DFT results

Ni4ZnO5 (C2/m, No. 12), neutral antisite Zn on the Ni sublattice (site 1 of 2), 30-atom cell by r²SCAN+rVV10 (remark: not the ground state) → net spin moment of the cell 22 μB, largest spin moment on one atom 1.691 μB
thortveitite-type indium disilicate, substitutional Li impurity at the In site, 1 in 6 by vdW-DF2 → net spin moment of the cell 2 μB, largest spin moment on one atom 0.309 μB
NaMoTl2F6 (Fm-3m), In substituting for Tl, 1 in 6 by r²SCAN+rVV10 → net spin moment of the cell 9 μB, largest spin moment on one atom 1.963 μB
Pb3SnO6 (R-3), In substituting for Pb (site 1 of 2), 8.33% In by DFT-LDA (remark: doubtful: the moment doesn't fit the electron count, so bands are partly filled on this k-mesh) → net spin moment of the cell 0.589 μB, largest spin moment on one atom 0.021 μB
Ca2NiN2 (I4/mmm, No. 139), substitutional As impurity at the N site, 1 in 12 by r²SCAN+rVV10 → net spin moment of the cell 0.000 μB, largest spin moment on one atom 1.124 μB
monoclinic arsenic telluride, substitutional Ta impurity at the As site (6-fold site), 1 in 12 by rVV10 (remark: doubtful) → net spin moment of the cell 0.243 μB, largest spin moment on one atom 0.114 μB
mullite-type Bi2Fe4O9, substitutional Cd impurity at the Bi site, 1 in 4 by PBEsol+U (remark: not the ground state) → net spin moment of the cell 39 μB, largest spin moment on one atom 4.195 μB
Zr2FePtSb2 (I-42d), neutral Fe-on-Pt antisite, 24-atom cell by SCAN (remark: doubtful) → net spin moment of the cell 2 μB
Hg6SSe5 (C2, No. 5), substitutional Sb impurity at the Se site (site 2 of 3), 1 in 15 by rVV10 (remark: doubtful) → net spin moment of the cell 0.319 μB, largest spin moment on one atom 0.076 μB
Ga2AlP3 (Cc, No. 9), neutral vacant Al site, 48-atom cell by WC (remark: doubtful: the moment doesn't fit the electron count, so bands are partly filled on this k-mesh) → net spin moment of the cell 1.514 μB, largest spin moment on one atom 0.493 μB
GST124 (R3m, No. 160), substitutional W impurity at the Sb site (site 2 of 2), 1 in 8 by TASK → net spin moment of the cell 3 μB, largest spin moment on one atom 2.079 μB
Ba2BiTaO6 (R-3, No. 148), neutral antisite Ta on the Bi sublattice, 40-atom cell by DD-r²SCANH → net spin moment of the cell 2 μB, largest spin moment on one atom 1.109 μB
CdBi2PbO6 (R3), F substituting for O (site 1 of 2), 1 in 24 by HISS → net spin moment of the cell 1 μB, largest spin moment on one atom 0.191 μB
ZrVO4 (P2/c), neutral Zr vacancy, 24-atom cell by r2SCAN meta-GGA → net spin moment of the cell 0.000 μB, largest spin moment on one atom 0.000 μB
Al2TeSe4 (I4/m), Cl substituting for Se, 1 in 16 by MS2 → net spin moment of the cell 1 μB, largest spin moment on one atom 0.370 μB
BaSr2Ti3O9 (P-3m1, No. 164), neutral vacant O site (site 2 of 2), 30-atom cell by r2SCAN meta-GGA (remark: doubtful: the moment doesn't fit the electron count, so bands are partly filled on this k-mesh) → net spin moment of the cell 1.203 μB, largest spin moment on one atom 0.147 μB
CsCuS (Cmcm), neutral Cu vacancy, 36-atom cell by DD-r²SCANH → net spin moment of the cell 1 μB, largest spin moment on one atom 0.176 μB
BaLaZnNbO6 (P1, No. 1), substitutional F impurity at the O site (site 3 of 6), 1 in 24 by r²SCAN+D3(BJ) → net spin moment of the cell 1 μB, largest spin moment on one atom 0.470 μB
MnZn2WO6 (R3, No. 146), neutral F interstitial defect, 40-atom cell by WC (remark: not the ground state) → net spin moment of the cell 19 μB, largest spin moment on one atom 4.485 μB
hexagonal chromium disilicide, substitutional Br impurity at the Si site, 1 in 18 by r2SCAN meta-GGA (remark: doubtful: the moment doesn't fit the electron count, so bands are partly filled on this k-mesh) → net spin moment of the cell 1.148 μB, largest spin moment on one atom 0.731 μB
Cd4Hg3S6Se (P1, No. 1), substitutional Sb impurity at the S site (site 6 of 6), 1 in 12 by r²SCAN+D3(BJ)-ATM (remark: doubtful) → net spin moment of the cell 0.330 μB, largest spin moment on one atom 0.077 μB
WGeAs (C2/m, No. 12), neutral vacant Ge site, 36-atom cell by DFT (PBEsol) (remark: doubtful) → net spin moment of the cell 0.448 μB, largest spin moment on one atom 0.124 μB
potassium manganese fluoride (Pnma, No. 62), substitutional Cd impurity at the Mn site, 1 in 8 by DFT (PBEsol) (remark: not the ground state) → net spin moment of the cell 35 μB, largest spin moment on one atom 4.352 μB
NiC2N2S2 (C2/m, No. 12), neutral C self-interstitial, 42-atom cell by PBEsol+SOC → net spin moment of the cell 9.991 μB, largest spin moment on one atom 1.286 μB, largest orbital moment on one atom, in size 0.103 μB